DFT results

Task: estimate the r2SCAN result for the neutral V_Al defect in gamma′-Ni3Al (Al-rich conditions).
Answer: formation energy before geometry optimization 3.72 eV and change in total magnetic moment 1.6 Bohr magnetons